La438 (La4Ni3O8) (I4/mmm) by r²SCAN+U -> occupation n_5d per La atom 1.2, La 5d-band center vs. VBM (occupied states) -3.52 eV, occupation n_4f per La atom 0.2, La 4f-band center vs. VBM (occupied states) -2.52 eV, occupation n_3d per Ni atom 8.5, Ni 3d-band center vs. VBM (occupied states) -2.61 eV
AgPd3Mg (C2/c) by r²SCAN -> occupation n_4d per Pd atom 9.5, mean energy of the filled palladium 4d states measured from the Fermi level -2.37 eV, occupation n_4d per Ag atom 9.8, mean energy of the filled silver 4d states measured from the Fermi level -4.69 eV
Sn5Co3La2 (Ibam) by r²SCAN -> occupation n_5s per Sn atom 1.4, mean energy of the filled tin 5s states measured from the Fermi level -7.58 eV, occupation n_5p per Sn atom 2.8, mean energy of the filled tin 5p states measured from the Fermi level -2.94 eV
NbTi5Sb2 (P-4m2) by r²SCAN -> occupation n_5p per Sb atom 3.8, mean energy of the filled antimony 5p states measured from the Fermi level -4.16 eV
C14H10ClNO3S (P-1) by r²SCAN+rVV10 -> occupation n_2p per C atom 2.7, C 2p-band center vs. VBM (occupied states) -4.88 eV, occupation n_1s per H atom 0.7, H 1s-band center vs. VBM (occupied states) -5.72 eV, occupation n_2p per O atom 4.7, O 2p-band center vs. VBM (occupied states) -3.85 eV
C8H12MgN2O8 (P21/c) by r²SCAN+rVV10 -> occupation n_2p per N atom 3.1, N 2p-band center vs. VBM (occupied states) -4.91 eV, occupation n_1s per H atom 0.5, H 1s-band center vs. VBM (occupied states) -5.76 eV, occupation n_2p per C atom 2.3, C 2p-band center vs. VBM (occupied states) -5.72 eV
Ce2PbRb2S6 (C2/m) by r²SCAN+rVV10 -> occupation n_4p per Rb atom 6.0, Rb 4p-band center vs. VBM (occupied states) -10.16 eV, occupation n_6s per Pb atom 1.9, Pb 6s-band center vs. VBM (occupied states) -6.07 eV, occupation n_6p per Pb atom 1.5, occupation n_5d per Ce atom 2.1
BaLaPd2Sb2 (P-3m1) by r²SCAN+rVV10 -> occupation n_4d per Pd atom 9.4, mean energy of the filled palladium 4d states measured from the Fermi level -2.69 eV, occupation n_5s per Sb atom 1.6, mean energy of the filled antimony 5s states measured from the Fermi level -9.20 eV, occupation n_5p per Sb atom 4.0, mean energy of the filled antimony 5p states measured from the Fermi level -2.24 eV
Ga2MnHf6 (P-62m) by r²SCAN -> occupation n_5d per Hf atom 3.0, mean energy of the filled hafnium 5d states measured from the Fermi level -1.70 eV, occupation n_3d per Mn atom 5.8, mean energy of the filled manganese 3d states measured from the Fermi level -2.40 eV, occupation n_4s per Ga atom 1.1, mean energy of the filled gallium 4s states measured from the Fermi level -6.63 eV
CdAgK2Cl5 (Cmc21) by r²SCAN+rVV10 -> occupation n_3p per Cl atom 5.7, Cl 3p-band center vs. VBM (occupied states) -2.52 eV
barium tetrafluorostannate (BaSnF4) (Amm2) by r²SCAN -> occupation n_5p per Ba atom 5.9, Ba 5p-band center vs. VBM (occupied states) -11.22 eV, occupation n_5s per Sn atom 1.8, Sn 5s-band center vs. VBM (occupied states) -3.34 eV, occupation n_5p per Sn atom 0.8, Sn 5p-band center vs. VBM (occupied states) -3.87 eV
TiK2Te2Se (P-1) by r²SCAN+rVV10 -> occupation n_3p per K atom 6.0, K 3p-band center vs. VBM (occupied states) -13.46 eV, occupation n_3d per Ti atom 2.7, Ti 3d-band center vs. VBM (occupied states) -1.75 eV, occupation n_5s per Te atom 1.8, Te 5s-band center vs. VBM (occupied states) -9.65 eV
Sn2TiO4 (P42/mbc) by r²SCAN -> occupation n_3d per Ti atom 1.9, Ti 3d-band center vs. VBM (occupied states) -4.71 eV, occupation n_5s per Sn atom 1.6, Sn 5s-band center vs. VBM (occupied states) -4.33 eV, occupation n_5p per Sn atom 1.2, Sn 5p-band center vs. VBM (occupied states) -3.61 eV
In6Ir5 (Immm) by r²SCAN -> occupation n_5d per Ir atom 8.2, mean energy of the filled iridium 5d states measured from the Fermi level -2.73 eV, occupation n_5s per In atom 1.0, mean energy of the filled indium 5s states measured from the Fermi level -7.04 eV, occupation n_5p per In atom 2.1, mean energy of the filled indium 5p states measured from the Fermi level -4.45 eV
In16Co3Ca4 (P4/mmm) by r²SCAN -> occupation n_3d per Co atom 8.0, mean energy of the filled cobalt 3d states measured from the Fermi level -1.33 eV, occupation n_5s per In atom 1.2, mean energy of the filled indium 5s states measured from the Fermi level -5.40 eV, occupation n_5p per In atom 2.2, mean energy of the filled indium 5p states measured from the Fermi level -2.90 eV
AgCaBa (I4mm) by r²SCAN -> occupation n_5p per Ba atom 6.0, mean energy of the filled barium 5p states measured from the Fermi level -14.45 eV, occupation n_4d per Ag atom 9.9, mean energy of the filled silver 4d states measured from the Fermi level -4.92 eV
NiBaSb2 (Cmcm) by r²SCAN+rVV10 -> occupation n_5p per Ba atom 6.0, mean energy of the filled barium 5p states measured from the Fermi level -13.66 eV, occupation n_3d per Ni atom 9.0, mean energy of the filled nickel 3d states measured from the Fermi level -1.84 eV, occupation n_5s per Sb atom 1.8, mean energy of the filled antimony 5s states measured from the Fermi level -9.51 eV
Ag2Pt2La (I4/mmm) by r²SCAN -> occupation n_5d per La atom 1.9, mean energy of the filled lanthanum 5d states measured from the Fermi level -3.14 eV, occupation n_4f per La atom 0.2, mean energy of the filled lanthanum 4f states measured from the Fermi level -2.36 eV, occupation n_5d per Pt atom 9.1, mean energy of the filled platinum 5d states measured from the Fermi level -2.90 eV
Hg3K2Ge2S8 (Aea2) by r²SCAN+rVV10 -> occupation n_3p per K atom 6.0, K 3p-band center vs. VBM (occupied states) -13.01 eV, occupation n_5d per Hg atom 9.9, Hg 5d-band center vs. VBM (occupied states) -6.61 eV, occupation n_4s per Ge atom 1.2, Ge 4s-band center vs. VBM (occupied states) -10.36 eV
ScMg2Sb (P4/mmm) by r²SCAN -> occupation n_3d per Sc atom 2.3, mean energy of the filled scandium 3d states measured from the Fermi level -1.72 eV, occupation n_5s per Sb atom 1.7, mean energy of the filled antimony 5s states measured from the Fermi level -10.54 eV, occupation n_5p per Sb atom 4.4, mean energy of the filled antimony 5p states measured from the Fermi level -3.92 eV
BiPtCa4 (C2/c) by r²SCAN -> occupation n_5d per Pt atom 9.5, mean energy of the filled platinum 5d states measured from the Fermi level -3.22 eV, occupation n_6s per Bi atom 1.9, mean energy of the filled bismuth 6s states measured from the Fermi level -11.07 eV, occupation n_6p per Bi atom 4.9, mean energy of the filled bismuth 6p states measured from the Fermi level -2.54 eV
Ga3Mn4Cr2N3 (C2/c) by r²SCAN -> occupation n_4p per Ga atom 2.3, mean energy of the filled gallium 4p states measured from the Fermi level -3.82 eV, occupation n_2p per N atom 4.3, mean energy of the filled nitrogen 2p states measured from the Fermi level -5.33 eV
BiCs3F6 (P21/c) by r²SCAN -> occupation n_2p per F atom 5.7, F 2p-band center vs. VBM (occupied states) -2.44 eV
LaNiAl3 (I4mm) by r²SCAN -> occupation n_5d per La atom 2.3, mean energy of the filled lanthanum 5d states measured from the Fermi level -2.01 eV, occupation n_4f per La atom 0.1, mean energy of the filled lanthanum 4f states measured from the Fermi level -1.47 eV, occupation n_3d per Ni atom 8.9, mean energy of the filled nickel 3d states measured from the Fermi level -1.78 eV